First-principles data

Within PBEsol, monoclinic Ag1 Au1 Cd4 Ga2 O8 (space group C2, no. 5) (remark: doubtful: the cell and its end members may not have kept one structure) is found to have an enthalpy of mixing ΔH_mix from the Aem2 end members AgCd2GaO4 and AuCd2GaO4 of -0.448 meV per atom.